Computed values

With r2SCAN+rVV10, we obtain for monoclinic LiSr2ReN4 (P2_1/m) a density of 6.00 g/cm³, an energy above competing phases of -163 meV/atom and a cohesive energy of 5.15 eV/atom. With r2SCAN meta-GGA, we obtain for K2NaAg3(CN)6 (P-31m) an energy above hull of 208 meV/atom, a cohesive energy of 4.81 eV/atom and a density of 2.71 g/cm³. Calculations on 3C-carborundum (+1% biaxial strain in (111), no Poisson relaxation) with GFN1-xTB (tight binding) yield an energy relative to the unstrained cell of 3.629 meV/atom and a mean in-plane stress, positive in tension of 5.046 GPa. With r2SCAN+rVV10, we obtain for Cmcm CsCuO(100) on F-43m SiC(100) a shortest distance across of 1.62 Å. With DFT (PBEsol), we obtain for calcium titanate-type magnesium aluminium oxide (-0.5% strain applied along the [001] axis) a static dielectric constant of 14.8. Experiment gives unstrained MgAl2O4 (spinel, Fd-3m) a static permittivity of 8.5 (ceramic, microwave frequency, sintered at 1450 C). With r2SCAN+rVV10, we obtain for C5H5NIBr (P-1) an electron mass (at 8° from [11−1]) of 1.8 m_e, an electron mass (at 9° from a) of 3.0 m_e and an electron mass (at 7° from [011]) of 32 m_e. With r2SCAN+rVV10, we obtain for tetragonal Nb5Ge3(110) on top of cubic ZnTe(110) a shortest distance across of 2.53 Å and an interface dipole of -0.30 eV. With HSE06 hybrid DFT, we obtain for trigonal ordered Cs1.5K0.5TeO4 (P-3m1) a calculated band gap of 4.91 eV. With r2SCAN meta-GGA, we obtain for CuB2O4 (I-42d) a mean Bader charge (Cu) of 1.25 e, a mean Bader charge (B) of 2.44 e and a mean Bader charge (O) of -1.53 e. With DFT (PBEsol), we obtain for NiAgTe (F-43m) a resistivity at 300 K of 16.0 μΩ cm. Calculations on the neutral Se vacancy (V_Se) in tetragonal MgAg2TiSe4 (I-4) (calculated in a cell of 32 atoms) with HSE06 hybrid DFT yield a calculated widest gap near the Fermi level of 2.057 eV and a calculated gap between filled and empty levels of 2.057 eV. With PET-OMat-S (machine-learned potential), we obtain for Mn2Ag3Al (P4mm) a shear modulus (Hill average) of 35.85 GPa, a Young's modulus (Hill average) of 95.01 GPa, an elastic constant C11 of 145.1 GPa, an elastic constant C12 of 47.49 GPa, an elastic constant C13 of 79.90 GPa and an elastic constant C33 of 111.0 GPa. Calculations on a complex of the Ga self-interstitial and Ca incorporated on the Ga sublattice (Ga_i–Ca_Ga) in monoclinic gallium sesquioxide with HSE06 hybrid DFT yield a metastable transition level above valence band (+1/0) of 3.70 eV and a metastable transition level below conduction band (+1/0) of 0.48 eV. Calculations on tetragonal HfZrAu (P4/mmm) with r2SCAN meta-GGA yield a mean Bader basin volume (Hf) of 18.5 Å³, a mean Bader basin volume (Zr) of 17.0 Å³ and a mean Bader basin volume (Au) of 25.2 Å³. With r2SCAN with HSE06 band edges, we obtain for interstitial H in InAl3N4 (Cm) (in the growth that favours it most) a formation energy with Fermi level at valence band top (charge +1) of -0.30 eV and a formation energy with Fermi level at valence band top (charge -1) of 4.97 eV. With r2SCAN+rVV10, we obtain for monoclinic Rb3PaU2Te6 (C2/m) a volume of 37.9 Å³/atom. With OFR2, we obtain for orthorhombic FePd5 (Cmmm) a calculated band gap of 0.00 eV. Calculations on Fe3Ni12Zn (P4/mmm) with r2SCAN meta-GGA yield a formation energy of -0.13 eV/atom. With r2SCAN+rVV10, we obtain for monoclinic Fr2La6N2Te7 (C2/m) an energy above hull of 32 meV/atom, a density of 5.71 g/cm³ and a formation energy with spin-orbit coupling of -1.794 eV/atom. With r2SCAN+U shifted to the HSE06 gap, we obtain for orthorhombic MgFeCrO4 (Imma) a refractive index at 589 nm (along a) of 2.10, a refractive index at 589 nm (along b) of 2.08 and a refractive index at 589 nm (along c) of 2.11. With r2SCAN+U, we obtain for La2CoTiO6 (P21/c) a magnetic moment of 0.00 μB/atom. Calculations on hexagonal LaInO3 (lanthanum indium oxide) (P6_3/mmc) with r2SCAN shifted to the HSE06 gap yield a refractive index at long wavelengths of 1.97, an electronic permittivity of 3.90, a refractive index at 589 nm of 2.02, a birefringence at long wavelengths of 0.028, a birefringence at 589 nm of 0.030 and a Abbe number of 28. With DFT (PBEsol), we obtain for rhombohedral LaAsO3 (R3m) a lowest optical phonon at the zone centre (negative if imaginary) of 105.3 cm⁻¹, a mean lattice thermal conductivity at 300 K of 2.398 W/(m K), a lattice thermal conductivity across the c axis at 300 K of 2.649 W/(m K), a lattice thermal conductivity along the c axis at 300 K of 1.897 W/(m K), a mean lattice thermal conductivity at 300 K with a single isotope of each element of 2.399 W/(m K) and a mean electronic relative permittivity of 3.461. Calculations on trigonal VMn3Ga2C2 (P3m1) with r2SCAN meta-GGA yield an elastic constant (C11) of 294 GPa, an elastic constant (C12) of 88.6 GPa, an elastic constant (C13) of 97.8 GPa, an elastic constant (C33) of 305 GPa, an elastic constant (C44) of 111 GPa and an elastic constant (C14) of -3.1 GPa. With r2SCAN+U, we obtain for La3AcCu2O8 (P4mm) an energy above hull of 12 meV/atom, a density of 7.24 g/cm³ and a formation energy with spin-orbit coupling of -2.924 eV/atom. Calculations on trigonal RbOsTeO6 (P312) with r2SCAN meta-GGA yield a mean Bader charge (Rb) of 0.92 e, a mean Bader charge (Os) of 2.36 e, a mean Bader charge (Te) of 3.30 e and a mean Bader charge (O) of -1.10 e. Calculations on tetragonal LaTaRu (P4/nmm) with r2SCAN meta-GGA yield an interband ε2 (0.5 eV) of 38, an interband ε2 (0.75 eV) of 25, an interband ε2 (1 eV) of 21, an interband ε2 (1.25 eV) of 24, an interband ε2 (1.5 eV) of 25 and an interband ε2 (2 eV) of 22. With r2SCAN, against HSE06's band edges, we obtain for the H interstitial (H_i) in tetragonal AgCu2NbTe4 (P-42m) a defect's donor level, below the conduction-band bottom of 0.81 eV, a defect's acceptor level, above the valence-band top of 0.78 eV, a defect's deepest level, from the nearer band edge of 0.72 eV and a formation energy of interstitial H⁺ at the valence-band top of 1.33 eV. With r2SCAN meta-GGA, we obtain for the (100) surface of Pd2MnIn (Fm-3m) (ending in 2 Pd over MnIn) a work function of 4.66 eV. With r2SCAN meta-GGA, we obtain for Au6SiBi2 (Fm-3m) an interband ε2 (0.5 eV) of 81, an interband ε2 (0.75 eV) of 44, an interband ε2 (1 eV) of 22, an interband ε2 (1.25 eV) of 16, an interband ε2 (1.5 eV) of 19 and an interband ε2 (2 eV) of 25. Calculations on Mn incorporated on the Ru sublattice (Mn_Ru) in cubic RuNi7 (Fm-3m) (1 out of 4) with r2SCAN+rVV10 yield a substitution energy of -1.40 eV. With r2SCAN+SOC, we obtain for tetragonal NiRh4CuGa2 (P4/mmm) a spin magnetisation of 0.27 T.